Task: estimate the DD-r2SCANH with spin-orbit coupling result for RhBr3 in C2/m.
Answer: theoretical band gap 2.73 eV

Q: What does PBEsol give for Re2C in P63/mmc, no. 194?
A: The net magnetic moment is 0.00 μB per atom.